Computed values

HfTiSi₂ in P2₁/m by PBEsol -> unit cell volume 125.8 Å³, number of formula units Z 2
Rb3Na2AuP2 in P63/mmc by r2SCAN+rVV10 -> unit cell volume 493.0 Å³, number of atoms in the cell 16
Ta₂AsTe in P6̄m2 by r2SCAN -> unit cell volume (4 atoms) 77.28 Å³
Au5In in P2/m by HSE12 -> unit cell volume (6 atoms) 108.5 Å³